Simulation summary

SevenNet-0+D3(BJ) (machine-learned potential) predicts that GeN$_{2}$OSi in P2$_{1}$, #4 has a unit cell volume of 128.5 Å³, a number of atoms in the cell of 10 and a volume per atom of 12.85 Å³. r²SCAN+rVV10 predicts that GeLaP$_{2}$ in P1, #1 has a unit cell volume (16 atoms) of 356.5 Å³. r²SCAN+rVV10 gives ZrO(CO3) in Pnma a unit cell volume of 304.3 Å³, a number of atoms in the cell of 24 and a volume per atom of 12.68 Å³. r2SCAN gives F$_{8}$NbRa$_{2}$ in Cm, #8 a unit cell volume (22 atoms) of 363.7 Å³. r²SCAN+rVV10 predicts that α-Ga$_{2}$O$_{3}$ has a unit cell volume (hexagonal axes, 30 atoms) of 287.4 Å³. HSE06 predicts that MgHfAg4 in Cmmm has a unit cell volume (Z = 2) of 218.7 Å³ and a volume per atom of 18.22 Å³. PBEsol gives Pd2Si in P-62m a unit cell volume (Z = 3) of 124.8 Å³. r²SCAN+rVV10 gives PbTe in P6$_{3}$/mmc, #194 a unit cell volume (8 atoms) of 276.6 Å³ and a volume per atom of 34.57 Å³. r2SCAN predicts that Al$_{2}$Ga$_{2}$N$_{5}$Y in R3m, #160 has a unit cell volume (hexagonal axes, Z = 3) of 365.7 Å³ and a volume per atom of 12.19 Å³. r²SCAN+rVV10 predicts that C$_{4}$H$_{4}$CdN$_{6}$S$_{4}$ in C2/c, #15 has a unit cell volume of 1027 Å³ and a number of atoms in the cell of 76. PBE0 gives ZnIn2Te4 in I-4 a unit cell volume of 480.6 Å³, a number of atoms in the cell of 14 and a volume per atom of 34.33 Å³. PBEsol gives Al$_{2}$Cu$_{3}$Hf$_{2}$Ni in P3m1, #156 a unit cell volume (8 atoms) of 116.7 Å³ and a volume per atom of 14.59 Å³. r2SCAN gives CoPt$_{4}$ in R$\bar{3}$m, #166 a unit cell volume (hexagonal axes, 15 atoms) of 219.0 Å³. MACE-MPA-0+D3(BJ) (machine-learned potential) gives AlGaN$_{3}$Sc in P3m1, #156 a unit cell volume (Z = 1) of 58.19 Å³. r2SCAN gives Al$_{3}$CuGe$_{2}$Y$_{3}$ in P$\bar{6}$2m, #189 a unit cell volume of 176.5 Å³, a number of atoms in the cell of 9 and a volume per atom of 19.61 Å³. MACE-MPA-0 (machine-learned potential) predicts that Ta3Nb4VC2N6 in Cm has a unit cell volume (32 atoms) of 347.7 Å³. SCAN+rVV10 predicts that Ba$_{4}$H$_{4}$SeTe in Cmmm, #65 has a unit cell volume (20 atoms) of 506.6 Å³. r²SCAN+rVV10 predicts that InMoNbO$_{7}$ in P2$_{1}$/m, #11 has a unit cell volume (20 atoms) of 267.4 Å³ and a volume per atom of 13.37 Å³. r²SCAN+rVV10 gives beta-Cu$_{4}$Ti a unit cell volume of 243.9 Å³ and a number of atoms in the cell of 20. PET-MAD-S 1.6 (machine-learned potential) predicts that CdHg$_{2}$Se$_{5}$Zn$_{2}$ in Imm2, #44 has a unit cell volume of 532.1 Å³, a number of formula units Z of 2 and a volume per atom of 26.61 Å³. HSE06 gives W5Mo4 in I4/mmm a unit cell volume of 281.6 Å³ and a number of atoms in the cell of 18. PBEsol gives GeLiNaS$_{4}$Sr in I$\bar{4}$, #82 a unit cell volume (16 atoms) of 346.8 Å³. OFR2 gives B$_{4}$InZr$_{3}$ in Pmmm, #47 a unit cell volume (Z = 1) of 104.0 Å³ and a volume per atom of 13.00 Å³. r2SCAN gives F$_{24}$Lu$_{8}$O$_{12}$Os$_{3}$ in P$\bar{4}$m2, #115 a unit cell volume of 779.7 Å³ and a number of formula units Z of 1.